With r²SCAN, we obtain for Ti3Ag (P4/nmm) a hyperbolic spectral bandwidth Δ(ħω) of 0.00 eV and an average imaginary part of the interband relative permittivity (800–2500 nm) of 42.
With r²SCAN, we obtain for ZnW4Ta5 (P4/mmm) a hyperbolic spectral bandwidth Δ(ħω) of 0.00 eV and an average imaginary part of the interband relative permittivity (800–2500 nm) of 45.
Calculations on Nb4Ta3 (I4/mmm) with r²SCAN yield a hyperbolic spectral bandwidth Δ(ħω) of 0.00 eV and an average imaginary part of the interband relative permittivity (800–2500 nm) of 8.0.
Calculations on La2SrB18 (P4/mmm) with r²SCAN yield a hyperbolic spectral bandwidth Δ(ħω) of 0.00 eV and an average imaginary part of the interband relative permittivity (800–2500 nm) of 6.8.
With r²SCAN, we obtain for BiIn12Mg3 (P4/mmm) a hyperbolic spectral bandwidth Δ(ħω) of 0.00 eV and an average imaginary part of the interband relative permittivity (800–2500 nm) of 96.
With r²SCAN, we obtain for Ca3Pd8Pt (R-3m) a hyperbolic spectral bandwidth Δ(ħω) of 0.00 eV and an average imaginary part of the interband relative permittivity (800–2500 nm) of 45.
With r²SCAN, we obtain for InZn3Ba4 (I4/mmm) a hyperbolic spectral bandwidth Δ(ħω) of 0.00 eV and an average imaginary part of the interband relative permittivity (800–2500 nm) of 27.
With r2SCAN+rVV10, we obtain for Bi2AgSc (P4/nmm) a hyperbolic spectral bandwidth Δ(ħω) of 0.00 eV and an average imaginary part of the interband relative permittivity (800–2500 nm) of 34.
Calculations on Al5Ru6Sc (Immm) with r²SCAN yield a hyperbolic spectral bandwidth Δ(ħω) of 0.00 eV and an average imaginary part of the interband relative permittivity (800–2500 nm) of 29.
Calculations on Pd6Sr2BP (R-3m) with r²SCAN yield a hyperbolic spectral bandwidth Δ(ħω) of 0.00 eV and an average imaginary part of the interband relative permittivity (800–2500 nm) of 29.
Calculations on SnAg8Mg2 (C2/m) with r²SCAN yield a hyperbolic spectral bandwidth Δ(ħω) of 0.00 eV and an average imaginary part of the interband relative permittivity (800–2500 nm) of 44.
With r²SCAN, we obtain for Zn4Rh2Mg3 (C2/m) a hyperbolic spectral bandwidth Δ(ħω) of 0.00 eV and an average imaginary part of the interband relative permittivity (800–2500 nm) of 32.
With r2SCAN+rVV10, we obtain for AgCoTe4 (C2/m) a hyperbolic spectral bandwidth Δ(ħω) of 0.00 eV and an average imaginary part of the interband relative permittivity (800–2500 nm) of 34.
Calculations on AgCu2Sc3 (P4/mmm) with r²SCAN yield a hyperbolic spectral bandwidth Δ(ħω) of 0.00 eV and an average imaginary part of the interband relative permittivity (800–2500 nm) of 22.
Calculations on Mg5La6Ca (Cmmm) with r²SCAN yield a hyperbolic spectral bandwidth Δ(ħω) of 0.00 eV and an average imaginary part of the interband relative permittivity (800–2500 nm) of 37.
Calculations on Zn4Au3MgLa2 (P-4m2) with r²SCAN yield a hyperbolic spectral bandwidth Δ(ħω) of 0.00 eV and an average imaginary part of the interband relative permittivity (800–2500 nm) of 35.